At the r²SCAN level, Cu2ScY (Amm2) shows an interband ε2 (0.5 eV) of 96, an interband ε2 (0.75 eV) of 48, an interband ε2 (1 eV) of 34, an interband ε2 (1.25 eV) of 32, an interband ε2 (1.5 eV) of 22 and an interband ε2 (2 eV) of 10.
According to r²SCAN, Ga2Ru3Y5 (I213) has an interband ε2 (3 eV) of 18 and an interband ε2 (5 eV) of 6.6.